Simulation summary

When monolayer WTeSe stacked on monolayer WS₂ is calculated with HSE06 with r2SCAN's spin-orbit shift, the computed lower sheet's gap is 2.04 eV and the computed upper sheet's gap is 1.49 eV.
When monolayer PtSeS stacked on monolayer PdS₂ is calculated with HSE06 with r2SCAN's spin-orbit shift, the computed lower sheet's gap is 2.214 eV and the computed upper sheet's gap is 2.111 eV.